## intermetallic Ca5ZnGa4 (P4/mmm, #123)
r2SCAN meta-GGA results
states at the Fermi level per eV per atom of its element (Ca 3d): 0.36
states at the Fermi level per eV per atom of its element (Zn 3d): 0.005
states at the Fermi level per eV per atom of its element (Ga 4s): 0.038
states at the Fermi level per eV per atom of its element (Ga 4p): 0.53

## ZrPdAs2 (P4/nmm)
r2SCAN meta-GGA results
states at the Fermi level per eV per atom of its element (Zr 4d): 0.46
states at the Fermi level per eV per atom of its element (Pd 4d): 1.01
states at the Fermi level per eV per atom of its element (As 4s): 0.025
states at the Fermi level per eV per atom of its element (As 4p): 0.36

## intermetallic Hf2Ta2Al3 (P6/mmm, #191)
r2SCAN meta-GGA results
states at the Fermi level per eV per atom of its element (Hf 5d): 0.65
states at the Fermi level per eV per atom of its element (Ta 5d): 0.63
states at the Fermi level per eV per atom of its element (Al 3p): 0.12

## cubic Laves phase YCo2
r2SCAN meta-GGA results
states at the Fermi level per eV per atom of its element (Y 4d): 0.31
states at the Fermi level per eV per atom of its element (Co 3d): 1.28